Mn3 O12 P3 Sr1 (space group Imma, no. 74), at 300 K
functional: r²SCAN+U
50% thermal conductivity accumulation frequency: 59 cm^-1
90% thermal conductivity accumulation frequency: 219 cm^-1